Computed values

| formula | symmetry | case | functional | remark | result |
|---|---|---|---|---|---|
| Th2Al | I4/mcm | - | DFT-r2SCAN | metallic, and in good metals electrons carry most of the heat | ratio of bulk modulus to shear modulus 2.46; speed of sound (longitudinal) 3.34 km/s; transverse speed of sound 1.71 km/s; average sound velocity 1.92 km/s; θ_D 188 K; glass limit of κ_lat 0.41 W/(m K) |
| tetragonal ordered In0.5Al0.5Sb | I-42d | oxygen atom occupying an antimony lattice site (O_Sb) | r2SCAN+rVV10 with HSE06 band edges | further charges may be stable | ZPL energy for electron capture by the +1 charge state 0.71 eV; Franck–Condon relaxation energy on electron trapping by the +1 charge state 0.51 eV; average phonon energy for electron capture in charge state +1 13 meV; lower-bound estimate of the Huang–Rhys parameter S for electron trapping in charge state +1 39.7; classical nonradiative multiphonon (NMP) barrier for electron capture in charge state +1 0.02 eV |
| MgAu2Sb | P4/mmm | - | DFT-r2SCAN | - | average interband dielectric loss factor ε″ over the 800–2500 nm band 23 |
| Cu6Sn5 (110) [C2/c] covered by YSi2 (10-11) [P6/mmm] | - | - | r2SCAN+rVV10 | - | work of separation (WoS) 1.64 J m-2; d_min (film–substrate) 2.28 Å; contact potential across the interface -0.22 eV |
| orthorhombic ZrRuZn2 | Pmmn | - | DFT-r2SCAN | - | volume 15.6 Å3/atom |
| orthorhombic Y2Ni3B6 | Cmmm | - | DFT-r2SCAN | - | 4d orbital population per Y atom (occupied states) 2.0; occupied Y 4d band centre relative to E_F -3.72 eV; 3d orbital population per Ni atom (occupied states) 8.7; occupied Ni 3d band centre relative to E_F -2.61 eV; 2p orbital population per B atom (occupied states) 2.6; occupied B 2p band centre relative to E_F -4.22 eV |
| monoclinic Hf3TiTa4Cr4 | P2/m | - | SevenNet-0 (machine-learned potential) | - | modulus of rigidity (Hill average) 36.29 GPa; modulus of elasticity (Hill average) 101.8 GPa; highest Γ-point phonon frequency of the simulation cell 278.5 1/cm; energy relative to the composition-weighted average of TiTaCr and HfTaCr in their Imma forms -1.616 meV atom⁻¹; Poisson's ratio (Voigt–Reuss–Hill average) 0.402; longitudinal sound speed in the polycrystalline material 4.227 km/s |
| hexagonal Sr2AgAuSb2 | P-6m2 | - | r2SCAN+rVV10 | - | DOS(E_F) (with SOC) 0.012 per eV per atom |